formula & space group & method & remark & result \\
\hline
MgPb$_3$S$_2$Se$_2$ & R3m, #160 & DFT-r2SCAN & - & calculated smallest valence-to-conduction band gap at the same k-point 0.906 eV \\
ordered Sn$_{0.3}$Ge$_{0.6}$Si$_{0.1}$ & R3m, #160 & DFT (LDA) & doubtful: it includes the strain energy of another functional's geometry & E$_f$ 0.06 eV per atom \\